{"formula": "ZrSi2C3", "sg": "I-4m2, tetragonal", "xc": "PET-OMat-S (machine-learned potential)", "cell volume V (12 atoms) [Å³]": 148.6}
{"formula": "LuBiCd2O6", "sg": "R-3, rhombohedral", "xc": "r²SCAN", "unit cell volume (hexagonal axes, 30 atoms) [Å³]": 408.6, "volume per atom [Å³]": 13.62}
{"formula": "Ca11La3Sm2O14", "sg": "P4/mmm, tetragonal", "xc": "r²SCAN0", "unit cell volume (30 atoms) [Å³]": 468.3}
{"formula": "InMnGaF6", "sg": "P312", "xc": "GGA-PBEsol", "unit cell volume [Å³]": 147.1, "number of atoms in the cell": 9}
{"formula": "Ge3C", "sg": "P3m1, trigonal", "xc": "GGA-PBEsol", "unit-cell volume [Å³]": 136.8, "number of atoms in the cell": 8, "volume per atom [Å³]": 17.11}
{"formula": "Zr2IrPtCu2Al2", "sg": "P-4m2, tetragonal", "xc": "SevenNet-0 (machine-learned potential)", "remark": "doubtful: it relaxed to a cell whose proportions differ from the given one's by over 8%", "cell volume V (Z = 1) [Å³]": 127.2}
{"formula": "TaPd", "sg": "P4/nmm, tetragonal", "xc": "optB88-vdW", "conventional cell volume [Å³]": 66.61, "number of formula units Z": 2, "volume per atom [Å³]": 16.65}
{"formula": "ScBiSe2Cl2", "sg": "Cm, monoclinic", "xc": "MACE-MPA-0+D3(BJ) (machine-learned potential)", "cell volume [Å³]": 659.2, "number of atoms in the cell": 24}
{"formula": "Ag12CuIn3", "sg": "P4/mmm, tetragonal", "xc": "SevenNet-l3i5 (machine-learned potential)", "cell volume V (Z = 1) [Å³]": 295.6, "volume per atom [Å³]": 18.48}
{"formula": "CaMg2CdTe3Se", "sg": "Cmcm", "xc": "r²SCAN", "volume of the conventional unit cell (Z = 4) [Å³]": 866.8, "volume per atom [Å³]": 27.09}
{"formula": "CBrN", "sg": "R3m, rhombohedral", "xc": "r²SCAN+D3(BJ)+SOC", "unit cell volume (hexagonal axes, Z = 3) [Å³]": 195.5}
{"formula": "Ga3PAs2", "sg": "I-4m2", "xc": "HSE", "volume of the conventional unit cell [Å³]": 264.2, "number of formula units Z": 2}
{"formula": "ZnGaAlSiAs4", "sg": "P-421m, tetragonal", "xc": "HSE", "volume of the conventional unit cell (16 atoms) [Å³]": 356.8}
{"formula": "NaBe4As3", "sg": "P4/mmm, tetragonal", "xc": "BEEF-vdW", "unit cell volume (8 atoms) [Å³]": 132.2, "volume per atom [Å³]": 16.53}
{"formula": "Ta3Mo", "sg": "I4/mmm, tetragonal", "xc": "r²SCAN", "unit-cell volume (Z = 4) [Å³]": 277.1}
{"formula": "DyAlO3", "sg": "P63/mmc", "xc": "r²SCAN", "unit-cell volume [Å³]": 117.5, "number of formula units Z": 2}
{"formula": "Fr2Mg2(SO4)3", "sg": "P213, cubic", "xc": "HSE", "cell volume V [Å³]": 1088, "number of atoms in the cell": 76}
{"formula": "InGaS2", "sg": "P21/m, monoclinic", "xc": "MACE-MPA-0 (machine-learned potential)", "cell volume [Å³]": 246.0, "number of formula units Z": 2}
{"formula": "Ba2CaAgHf3TaO12", "sg": "P1, triclinic", "xc": "r²SCAN", "volume of the conventional unit cell (20 atoms) [Å³]": 272.0}
{"formula": "Pb2ZrNbO6", "sg": "P4/mmm, tetragonal", "xc": "PET-OMat-S (machine-learned potential)", "unit cell volume (Z = 1) [Å³]": 143.0}
{"formula": "BaAlGe", "sg": "P-6m2", "xc": "GGA-PBEsol", "unit cell volume (Z = 1) [Å³]": 82.43}
{"formula": "MnPd7", "sg": "Fm-3m, cubic", "xc": "HSE", "remark": "not the ground state", "cell volume V [Å³]": 480.5, "number of formula units Z": 4, "volume per atom [Å³]": 15.02}
{"formula": "HfNbP", "sg": "Pnma, orthorhombic", "xc": "r²SCAN", "conventional cell volume (Z = 4) [Å³]": 200.8, "volume per atom [Å³]": 16.73}
{"formula": "Cd2Mn2PAs", "sg": "P4mm", "xc": "MACE-MPA-0 (machine-learned potential)", "unit cell volume [Å³]": 101.5, "number of formula units Z": 1, "volume per atom [Å³]": 16.92}
{"formula": "MgCd3Zn4O8", "sg": "P3m1, trigonal", "xc": "MACE-MPA-0+D3(BJ) (machine-learned potential)", "unit-cell volume [Å³]": 218.5, "number of atoms in the cell": 16, "volume per atom [Å³]": 13.66}
{"formula": "AlCrMoO6", "sg": "P42nm, tetragonal", "xc": "r²SCAN+U", "cell volume V [Å³]": 179.1, "number of atoms in the cell": 18, "volume per atom [Å³]": 9.950}
{"formula": "HfZrS4", "sg": "P-3m1, trigonal", "xc": "PBE+D3(BJ)", "unit-cell volume (12 atoms) [Å³]": 259.8, "volume per atom [Å³]": 21.65}
{"formula": "Zr3Fe3SiP2", "sg": "P-62m", "xc": "r²SCAN", "volume of the unit cell [Å³]": 132.9, "number of formula units Z": 1}
{"formula": "NaGeN", "sg": "P63mc", "xc": "r²SCAN+rVV10", "volume of the unit cell (6 atoms) [Å³]": 84.72, "volume per atom [Å³]": 14.12}
{"formula": "CaCdAsBr", "sg": "Pmm2, orthorhombic", "xc": "GGA-PBE", "unit cell volume (4 atoms) [Å³]": 146.1}
{"formula": "CsCl-type rhodium aluminide", "xc": "PET-OMATPES (a learned potential that was trained on r²SCAN), at its own relaxed structure and not DFT's", "unit cell volume (Z = 1) [Å³]": 26.42}
{"formula": "InB7N8", "sg": "Cmm2, orthorhombic", "xc": "DFT-LDA", "unit cell volume [Å³]": 305.8, "number of atoms in the cell": 32}